DFT results

| crystal | symmetry | case | method | result |
|---|---|---|---|---|
| triclinic C12H10Br3N2Sb | P-1 | - | r2SCAN+rVV10 | stiffness matrix element C45 -0.3 GPa; stiffness matrix element C46 -0.2 GPa; stiffness matrix element C56 1.1 GPa |
| tetragonal Pd2ZrSi2 | I4/mmm | - | r2SCAN meta-GGA | median phonon energy weighted by contribution to the resistivity at 77 K 11 meV |
| CSe2 | P42/mnm | at 6 GPa | optB88-vdW | theoretical smallest valence-to-conduction band gap at the same k-point 1.257 eV |
| cotunnite (PbCl2) | Pnma | - | r2SCAN+rVV10 | m*_DOS (electrons) 3.0 m0; effective density of states for electrons at T = 300 K 1.3e+20 cm^-3; gap to the next-higher conduction band 0.00 eV; effective mass of a hole (m*_h) 2.4 m0; density of states effective mass of holes 5.8 m0; N_V (300 K) 3.5e+20 cm^-3 |
| triclinic Zn7Ba2F18 | P-1 | - | r2SCAN meta-GGA | 1D u_rms(Ba) at 298 K 0.100 Å; 1D u_rms(Zn) at 298 K 0.090 Å; 1D u_rms(F) at 298 K 0.109 Å |
| rhombohedral Ni12CaB6 | R-3m | - | r2SCAN meta-GGA | B quadrupolar coupling magnitude 0.596 MHz; highest zero-field quadrupole resonance frequency of the B nuclei 0.303 MHz |
| In0.5Al0.1875Ga0.3125P/GaAs on GaAs(001) | - | - | HSE06+SOC | ΔE_c (GaAs relative to In0.5Al0.1875Ga0.3125P) -0.294 eV; ΔE_v (In0.5Al0.1875Ga0.3125P relative to GaAs) -0.562 eV; theoretical band gap E_g of In0.5Al0.1875Ga0.3125P 2.16 eV; theoretical band gap E_g of GaAs 1.30 eV |
| monoclinic AcGeF7 | P21/m | - | r2SCAN shifted to the HSE06 gap | refractive index along the b axis at 589 nm 1.46; n(589 nm) at 25° from c 1.47; refractive index n at 37° from [100] (λ = 589 nm) 1.47 |
| tetragonal Be2Na4K2O5 | P42/mnm | - | r2SCAN meta-GGA | effective mass of electrons in the (001) plane 0.44 m0; electron effective mass along [001] 0.49 m0 |
| monoclinic Mo2HfO6 | P21/c | - | r2SCAN meta-GGA | formation energy -2.66 eV atom⁻¹ |
| rhombohedral ordered Mg0.6Hg0.4S0.2Te0.8 | R3m | [1-100] axis strained uniaxially by +3% | r2SCAN meta-GGA | cell volume per atom 32.5 Å^3/atom |
| tetragonal Au4PtSc5 | P4/mmm | - | r2SCAN meta-GGA | cell volume per atom 19.0 Å^3/atom |
| monoclinic Zr2S3 | C2/m | (010) surface, 10.7 Å thick | DFT-LDA | work function Φ 4.34 eV |
| La2GeRuO8 | C2 | - | r2SCAN meta-GGA | ΔE_hull 20 meV atom⁻¹; cohesive energy of the solid 5.80 eV atom⁻¹; crystallographic density D_x 5.99 g/cm3 |
| orthorhombic ScCuBaSe3 | Cmcm | hole transport | HSE06+SOC | maximum power factor divided by relaxation time at 300 K 4.6 ×10¹⁰ W/(m K² s); maximum power factor divided by relaxation time at 600 K 14 ×10¹⁰ W/(m K² s); maximum power factor divided by relaxation time at 900 K 25 ×10¹⁰ W/(m K² s) |
| rhombohedral BeK4P2 | R-3m | electrons in the conduction band | HSE06+SOC | maximum power factor divided by relaxation time at 300 K 2.3 ×10¹⁰ W/(m K² s); maximum power factor divided by relaxation time at 600 K 6.4 ×10¹⁰ W/(m K² s); maximum power factor divided by relaxation time at 900 K 11 ×10¹⁰ W/(m K² s) |